compound & symmetry & theory & result \\
\hline
monoclinic C$_{13}$H$_{14}$CdCl$_{2}$N$_{2}$ & P2/c & r²SCAN+rVV10 & average QTAIM atomic volume of N 12.9 Å^3; average QTAIM atomic volume of H 5.9 Å^3; average QTAIM atomic volume of Cd 16.8 Å^3; average QTAIM atomic volume of C 10.0 Å^3; average QTAIM atomic volume of Cl 31.5 Å^3 \\
rhombohedral Co$_{2}$MgO$_{6}$Sb & R3 & r²SCAN+U & average QTAIM atomic volume of Mg 4.7 Å^3; average QTAIM atomic volume of Co 8.4 Å^3; average QTAIM atomic volume of Sb 9.0 Å^3; average QTAIM atomic volume of O 12.1 Å^3 \\